Compound & Space group & Functional & Result \\
\hline
CaMgZn₂Se₄ & Amm2 & WC & unit cell volume (16 atoms) 446.8 Å³; volume per atom 27.93 Å³ \\
Sr3CaRh2Ag2N2 & Fmmm & r2SCAN+SOC & cell volume 857.9 Å³; number of atoms in the cell 40 \\
EuMnTeO₆ & P312 & r2SCAN+U & volume of the unit cell 117.2 Å³; number of atoms in the cell 9 \\
Nb₂Ge & P4/nmm & r2SCAN+rVV10 & cell volume (6 atoms) 102.4 Å³ \\
Th2TaVN6 & P21/c & r²SCAN & unit-cell volume (20 atoms) 247.0 Å³; volume per atom 12.35 Å³ \\
ScPt3Ge & P4mm & r2SCAN-L & volume of the unit cell (Z = 1) 92.79 Å³; volume per atom 18.56 Å³ \\
Pd2ZrGa & Fm-3m & BEEF-vdW & unit cell volume 273.9 Å³; number of atoms in the cell 16 \\
Ba2SrIn2P4 & C2/m & HSE & cell volume (18 atoms) 507.1 Å³ \\